Sc3PtCu2 (P-3m1), gap: HSE06
functional: Meep, on r2SCAN
two-pitch best-focus delta of the mask: 7.7 nm
dense-line contrast of the mask: 92.9 %